formula	symmetry	system	method	remark	result	measured
Ir5Cu	P4/mmm, no. 123	on the lattice of Ni5Cu	r²SCAN	-	electronic DOS in a window of about ±0.2 eV centered on the Fermi energy 0.607 states/eV per atom	-
Ba3Hf2O7	I4/mmm, no. 139	-	r²SCAN	-	total (electronic + ionic) dielectric constant 30.1	-
BTe	R-3m, no. 166	-	r2SCAN+rVV10 and r2SCAN	-	mean energy of the longitudinal polar phonons 61 meV	-
MgO	Fm-3m	-	B3LYP	of the electrons alone, at long wavelengths	refractive index 1.71; refractive index anisotropy (Δn) 0.000	refractive index = 1.736 (mean index)